Simulation summary

Compound	Space group	Functional	Result
SrNaP	No. 189	r²SCAN and r²SCAN+rVV10	high-frequency dielectric constant ε∞ 6.70; phonon contribution to the static permittivity 8.64; index of refraction 2.59; optical anisotropy Δn 0.011; R (below Eg) 0.196; electronic polarizability 11.8 Å³ per formula unit
KNpS2O8	No. 2	r²SCAN and HSE06	high-frequency dielectric constant ε∞ 2.81; phonon contribution to the static permittivity 5.75; index of refraction 1.68; optical anisotropy Δn 0.070; R (below Eg) 0.064; electronic polarizability 14.3 Å³ per formula unit
ordered Mg0.75Cd0.25S	No. 31	r2SCAN meta-GGA	high-frequency dielectric constant ε∞ 4.11
CrAlSc2O6	No. 146	r²SCAN+U and HSE06	high-frequency dielectric constant ε∞ 4.12; phonon contribution to the static permittivity 10.2; index of refraction 2.03; optical anisotropy Δn 0.052; R (below Eg) 0.116; electronic polarizability 12.4 Å³ per formula unit
Cd2GeSiAs4	No. 82	r²SCAN and r²SCAN+rVV10	high-frequency dielectric constant ε∞ 12.6; phonon contribution to the static permittivity 2.35; index of refraction 3.55; optical anisotropy Δn 0.045; R (below Eg) 0.314; electronic polarizability 36.9 Å³ per formula unit
ErFe3(BO3)4 (erbium ferroborate)	No. 155	r²SCAN+U and HSE06	high-frequency dielectric constant ε∞ 3.83; phonon contribution to the static permittivity 10.4; index of refraction 1.96; optical anisotropy Δn 0.077; R (below Eg) 0.105; electronic polarizability 23.0 Å³ per formula unit
B3AsO6	No. 5	HSE06 hybrid DFT	high-frequency dielectric constant ε∞ 2.97; index of refraction 1.72; optical anisotropy Δn 0.222; R (below Eg) 0.071; electronic polarizability 10.2 Å³ per formula unit
Sb2TeS2	No. 160	r2SCAN meta-GGA	high-frequency dielectric constant ε∞ 20.58
SnMoF6	C2/m	HSE06 hybrid DFT	high-frequency dielectric constant ε∞ 2.58; index of refraction 1.60; optical anisotropy Δn 0.017; R (below Eg) 0.054; electronic polarizability 12.3 Å³ per formula unit
NaSbF6 (sodium antimony hexafluoride)	No. 225	HSE06 hybrid DFT	high-frequency dielectric constant ε∞ 1.69; index of refraction 1.30; optical anisotropy Δn 0.000; R (below Eg) 0.017; electronic polarizability 6.38 Å³ per formula unit
tetragonal Na3SbS4	P-421c	HSE06 hybrid DFT	high-frequency dielectric constant ε∞ 4.16; index of refraction 2.04; optical anisotropy Δn 0.014; R (below Eg) 0.117; electronic polarizability 22.9 Å³ per formula unit
Ti2MnO5	No. 15	HSE06, on the structure from r²SCAN	high-frequency dielectric constant ε∞ 5.46
ZnC2S2O6F6 (Zn(OTf)2)	No. 148	HSE06 hybrid DFT	high-frequency dielectric constant ε∞ 2.21; index of refraction 1.49; optical anisotropy Δn 0.024; R (below Eg) 0.038; electronic polarizability 14.4 Å³ per formula unit
K2CoCr4O14·2H2O	No. 2	r²SCAN+U and HSE06	high-frequency dielectric constant ε∞ 3.00; phonon contribution to the static permittivity 3.27; index of refraction 1.73; optical anisotropy Δn 0.190; R (below Eg) 0.072; electronic polarizability 34.6 Å³ per formula unit
WLuN3	No. 15	r2SCAN meta-GGA	high-frequency dielectric constant ε∞ 6.91; lowest optical phonon frequency at Γ 63 cm^-1; highest zone-centre vibrational frequency including the LO shift 998 cm^-1